BaCaHgBi2 (Cmc2_1); r2SCAN+rVV10; reflectivity for light of wavelength 450 nm 47 %; reflectivity for light of wavelength 550 nm 50 %; reflectivity for light of wavelength 633 nm 51 %; reflectivity for light of wavelength 650 nm 50 %
Ra2CeS4 (Pbam); hybrid DFT (HSE06); computed minimum direct band gap 2.38 eV; computed band gap in the presence of spin-orbit coupling 2.25 eV; computed E_g^dir (with SOC) 2.29 eV
ZnGe(PO4)2 (C2/m); DFT (r2SCAN); electron density-of-states effective mass 0.45 mₑ; electron effective density of states (Nc) at room temperature 7.5e+18 cm^-3; CB1–CB2 separation 3.19 eV; hole eff. mass 1.7 mₑ; effective hole mass for density of states calculations 1.8 mₑ; effective density of states in the valence band at room temperature 6.1e+19 cm^-3
BaBi2S4 (Cmcm); r2SCAN+rVV10; average partial charge on barium by Bader partitioning 1.49 e; average partial charge on bismuth by Bader partitioning 1.39 e; average partial charge on sulfur by Bader partitioning -1.07 e
Ag2CdSiTe3Se (Cm); r2SCAN+rVV10 and r2SCAN (remark: signs depend on the cell's orientation); piezoelectric coefficient e31 -0.13 C/m2; piezoelectric coefficient e32 0.11 C/m2; piezoelectric coefficient e33 -0.03 C/m2; piezoelectric coefficient e35 0.01 C/m2
Au5Ag4Al (P4/mmm), Pb substituting for Al, 1 in 4; DFT-PBEsol; DOS within ~0.4 eV of E_F 0.275 states/eV per atom
CaGeO3 wollastonite (P-1); DFT (r2SCAN); calculated density 3.67 g/cm^3; decomposition energy (negative if stable) 16 meV/atom; cohesive energy E_c 5.39 eV atom⁻¹; vs experiment: density = 3.75 g/cm³ (wollastonite type)
NaW7O17(PO4)2 (P1); r2SCAN+U; net μ_spin (SOC) 0.18 μB per formula unit
Sc2Rh5SnSi2 (P4/mbm); DFT (r2SCAN); atomic volume 15.6 Å^3/atom
PtCoO2 (0001)/SnO2 (101) junction; r2SCAN+rVV10 (remark: this method failed a lab check: work of separation); work of separation per unit area 3.97 J/m²
Sc5Ga3 (P6_3/mcm); DFT-PBEsol; magnetic moment 0.00 Bohr magnetons per atom
Rb2PaBr2Cl4 (I4/mmm); r2SCAN+rVV10 shifted to the HSE06 gap; direct absorption edge (α = 1 μm⁻¹) 4.48 eV; computed E_onset − E_g 1.13 eV; direct absorption edge (α = 10 μm⁻¹) 6.61 eV; direct-transition absorption coefficient α(589 nm) 0.00 per μm; ideal solar cell efficiency η (thickness L = 0.5 μm, direct absorption) 0.0 %